NbVCN (C2/m, #12) (pressure: 9 GPa) was studied in r2SCAN meta-GGA, where its density of states within about 0.2 eV of the Fermi energy equals 0.351 states/eV per atom.
Within r2SCAN meta-GGA, CoCuS₂ (P2₁/m, #11) is found to have a lattice parameter a of 5.817 angstrom, a lattice constant b of 3.355 angstrom, a c-axis lattice parameter of 6.849 angstrom, a ρ_calc of 4.836 g/cm³, an avg. NN distance rNN of 2.171 angstrom and a ∠(a, c) of the conventional cell of 106.5 deg.
Within SCAN, PbGe₉ (I4̄m2, #119) is found to have a density of states within about 0.2 eV of the Fermi energy of 0.066 states/eV per atom.
C₁₁H₈AgN₅O₃ (P1̄, #2) was studied in r2SCAN+rVV10, where its energy separation between the two highest valence bands equals 0.15 eV.
NbMoTe4 (C2/m) was studied in r2SCAN+rVV10, where its n(Nb 4d) per atom summed over filled states equals 4.3, its occupied Nb 4d band center relative to the Fermi level equals -2.70 eV, its n(Mo 4d) per atom summed over filled states equals 5.3, its occupied Mo 4d band center relative to the Fermi level equals -2.56 eV, its n(Te 5s) per atom summed over filled states equals 1.8 and its occupied Te 5s band center relative to the Fermi level equals -11.50 eV.
Within r2SCAN+rVV10, Au₂Ba₅N₂ (C2/m, #12) is found to have an absorption cross section per particle volume (C_abs/V) for a small sphere immersed in water, 400 to 700 nm of 22 μm²/μm³ and an absorption cross section per particle volume (C_abs/V) for a small sphere immersed in water, 700 to 1350 nm of 9.4 μm²/μm³.
Within r2SCAN meta-GGA, full-Heusler SnHfNi₂ (Fm3̄m, #225) is found to have an electron-phonon resistivity at 300 K of 38 uOhm cm.
SnNiAgS₄ (Imma, #74) was studied in HSE06 hybrid DFT, where its calculated band gap in one spin channel equals 1.72 eV.
Zn8TeSe7 (F-43m) was studied in r2SCAN meta-GGA, where its Frohlich mass (hole) equals 0.60 m₀ and its Fröhlich-model mass m* of conduction electrons equals 0.13 m₀.
Within r2SCAN+rVV10, MgCaSe₂ (R3̄m, #166) is found to have a total magnetic moment per atom of 0.0 μB/atom.
Sn₄AlAg₃Ca₂ (P4̄m2, #115) was studied in r2SCAN meta-GGA, where its unsigned quadrupole coupling constant (QCC) of Al equals 3.68 MHz and its Al NQR frequency ν_NQR (highest line) equals 1.11 MHz.
Ga₇Ir₄Ca₃ (C2/m, #12) was studied in r2SCAN meta-GGA, where its average volume of calcium atoms by Bader partitioning equals 12.8 Å^3, its average volume of iridium atoms by Bader partitioning equals 25.9 Å^3 and its average volume of gallium atoms by Bader partitioning equals 16.3 Å^3.
Within r2SCAN meta-GGA, Ag₂CeGe₂ (I4/mmm, #139) is found to have an average interband dielectric loss factor ε″ over the 800–2500 nm band of 31.
Within r2SCAN meta-GGA, Ru₃Zr₃Ge₂Si (P6̄2m, #189) is found to have a volume of 16 Å^3/atom.
Within r2SCAN+rVV10, ordered Sr₀.₇₅Ca₀.₂₅Se (Cmmm, #65) (remark: without LO-TO splitting) is found to have a top zone-centre optical mode of 204 1/cm.
TiCuSn2 (P4/nmm) was studied in r2SCAN meta-GGA, where its volume equals 19 Å^3/atom.